Computed values

compound	space group	method	result	experimental value
CoAuF6 (cobalt gold fluoride)	P-1, #2	r²SCAN+U+rVV10 shifted to the HSE06 gap	direct optical absorption onset E_onset at 1 μm⁻¹ 3.65 eV; computed optical absorption onset relative to E_g 0.31 eV; direct optical absorption onset E_onset at 10 μm⁻¹ 3.91 eV; α_direct at λ = 589 nm 0.00 per μm; limiting efficiency of a 0.5-micrometre-thick solar cell based on the direct absorption spectrum 0.8 %	-
AgCu2NbSe4	P-42m	r²SCAN+rVV10 and r²SCAN	peak center of the strongest Raman line 235 cm-1; Raman peak area percent (strongest line) 51; Raman efficiency (strongest line) 2800 ×10⁻⁹ per cm per sr; Raman scattering efficiency integrated over the whole spectrum 5600 ×10⁻⁹ per cm per sr; average high-frequency dielectric constant ε_∞ 6.59	-
intermetallic VCoGa	P63/mmc, #194	DFT (r2SCAN)	real part of the dielectric function at 633 nm -11; ε_2 at 633 nm 22	-
Be2C (beryllium carbide)	Fm-3m, #225	DFT (r2SCAN)	volumetric mass density 2.47 g/cc; ΔE vs. competing phases -289 meV per atom; cohesive energy E_c 5.36 eV atom⁻¹	density = 2.44 g/cm³ (ceramic, true specific gravity), cohesive energy = 5.12 eV per atom (cubic, atomization energy from thermochemical data at 298 K)
Ca2Rh2Al	Immm	DFT (r2SCAN)	electrical resistivity of a square nanowire 8 nm wide at 300 K (r2SCAN, with any SOC correction) 17.0 micro-ohm cm; r2SCAN Drude scattering time τ of electrons at 300 K, including any SOC correction 16.4 fs; r2SCAN Ziman electron-phonon resistivity at 77 K, SOC-corrected where applicable 2.24 micro-ohm cm; unscreened plasma frequency (r2SCAN, spin-orbit corrected where applicable) 4.86 eV; relative increase in electron-phonon resistivity with temperature at 300 K in r²SCAN (spin-orbit correction included, if any) 0.357 % per K; maximum-to-minimum directional resistivity ratio from r2SCAN with any spin-orbit coupling correction 2.67	-
BaGa2ZrCl8 (barium gallium zirconium chloride)	P2/m, #10	r²SCAN+rVV10	m_h at 17° to the (100) plane normal 0.85 mₑ; hole eff. mass (b direction) 1.0 mₑ; hole effective mass at 17° from the c axis 3.3 mₑ	-
NbO2I	Pnma, #62	HSE06 + spin-orbit coupling	ratio of b-axis electrical conductivity to relaxation time at 900 K without doping 0.00017 ×10¹⁸ per Ω m s; intrinsic c-axis conductivity normalised by the relaxation time τ at 900 K 0.00070 ×10¹⁸ per Ω m s	-
Pd3Bi2P	Cmcm	DFT (r2SCAN)	ħω_p 4.04 eV; Fermi velocity v_F (rms) 4.91 ×10⁵ m/s; ρ_0λ product 16.1 ×10⁻¹⁶ Ω m²; min. plasma freq. 3.70 eV; highest plasma frequency ω_p in any direction 4.31 eV; product of resistivity and electron mean free path along the most favourable axis 14.2 ×10⁻¹⁶ Ω m²	-